{"formula": "AuNiPd", "sg": "P4/nmm", "xc": "r2SCAN", "interband ε2 (0.5 eV)": 72, "interband ε2 (0.75 eV)": 51, "interband ε2 (1 eV)": 43, "interband ε2 (1.25 eV)": 32, "interband ε2 (1.5 eV)": 21, "interband ε2 (2 eV)": 17}
{"formula": "MgPd6Sn", "sg": "P4/mmm", "xc": "r2SCAN", "interband ε2 (0.5 eV)": 49, "interband ε2 (0.75 eV)": 41, "interband ε2 (1 eV)": 41, "interband ε2 (1.25 eV)": 34, "interband ε2 (1.5 eV)": 34, "interband ε2 (2 eV)": 25}